- Na3PdRh3S8 (R-3m): r2SCAN electron density of states mass 1.2 m_e, effective density of conduction states at 300 K 3.3e+19 per cm³, distance to the next conduction band 0.57 eV, hole mass 1.9 m_e, hole density of states mass 7.4 m_e, effective density of valence states at 300 K 5e+20 per cm³
- monoclinic C<sub>9</sub>H<sub>17</sub>NO<sub>4</sub> (#4): r2SCAN+rVV10 electron density of states mass 2.8 m_e, effective density of conduction states at 300 K 1.2e+20 per cm³, distance to the next conduction band 0.17 eV, hole mass 7.2 m_e, hole density of states mass 5.8 m_e, effective density of valence states at 300 K 3.5e+20 per cm³
- monoclinic Ba<sub>3</sub>P<sub>4</sub>Si<sub>2</sub> (#15): r2SCAN+rVV10 electron density of states mass 0.58 m_e, effective density of conduction states at 300 K 1.1e+19 per cm³, distance to the next conduction band 0.91 eV, hole mass 1.4 m_e, hole density of states mass 2.1 m_e, effective density of valence states at 300 K 7.7e+19 per cm³
- rhombohedral MgNiO<sub>2</sub> (#166): r2SCAN+U electron density of states mass 8.4 m_e, effective density of conduction states at 300 K 6.1e+20 per cm³, distance to the next conduction band of its spin 0.13 eV, hole mass 2.8 m_e, hole density of states mass 5.3 m_e, effective density of valence states at 300 K 3.1e+20 per cm³
- monoclinic LiO<sub>3</sub>W (#12): r2SCAN+U electron density of states mass 13 m_e, effective density of conduction states at 300 K 1.2e+21 per cm³, distance to the next conduction band 0.60 eV, hole mass 2.3 m_e, hole density of states mass 2.8 m_e, effective density of valence states at 300 K 1.1e+20 per cm³
- Li2Ni5O10 (C2/m): r2SCAN+U electron density of states mass 3.7 m_e, effective density of conduction states at 300 K 1.8e+20 per cm³, distance to the next conduction band of its spin 0.12 eV, distance to the conduction bottom of the other spin 0.26 eV, hole mass 3.2 m_e, hole density of states mass 3.8 m_e
- orthorhombic AsBaH<sub>2</sub>Sc (#63): r2SCAN electron density of states mass 0.32 m_e, effective density of conduction states at 300 K 4.5e+18 per cm³, distance to the next conduction band 1.33 eV, hole mass 0.12 m_e, hole density of states mass 0.43 m_e, effective density of valence states at 300 K 7.1e+18 per cm³
- trigonal ordered K<sub>0.5</sub>Li<sub>0.5</sub>CuSe (#164): r2SCAN electron density of states mass 0.16 m_e, effective density of conduction states at 300 K 1.6e+18 per cm³, distance to the next conduction band 0.35 eV, hole mass 0.53 m_e, hole density of states mass 1.4 m_e, effective density of valence states at 300 K 4e+19 per cm³